First-principles data

[r²SCAN] germanium(IV) sulfate (R3, #146) (remark: signs depend on the cell's orientation): piezoelectric modulus e11 = 0.09 C/m², piezoelectric modulus e14 = -0.33 C/m², piezoelectric modulus e15 = 0.17 C/m², piezoelectric modulus e22 = -0.03 C/m², piezoelectric modulus e31 = 0.06 C/m², piezoelectric modulus e33 = 0.13 C/m²
[r2SCAN+U and HSE06] ZnCrSF5 (P1) (remark: signs depend on the cell's orientation): piezoelectric modulus e21 = 0.03 C/m², piezoelectric modulus e22 = -0.01 C/m², piezoelectric modulus e23 = -0.12 C/m², piezoelectric modulus e24 = 0.03 C/m², piezoelectric modulus e25 = -0.07 C/m², piezoelectric modulus e26 = -0.06 C/m²
[r2SCAN+rVV10 and r2SCAN] Ga2TeSeS (Cc, #9) (remark: signs depend on the cell's orientation): piezoelectric modulus e11 = 0.21 C/m², piezoelectric modulus e12 = 0.10 C/m², piezoelectric modulus e13 = -0.05 C/m², piezoelectric modulus e15 = 0.09 C/m², piezoelectric modulus e24 = 0.11 C/m², piezoelectric modulus e26 = 0.06 C/m²
[r2SCAN and PBEsol+U] Sc2MnSe2S2 (Cm, #8) (remark: signs depend on the cell's orientation): piezoelectric modulus e11 = 0.08 C/m², piezoelectric modulus e12 = 0.04 C/m², piezoelectric modulus e13 = -0.14 C/m², piezoelectric modulus e15 = -0.05 C/m², piezoelectric modulus e24 = 0.10 C/m², piezoelectric modulus e26 = -0.05 C/m²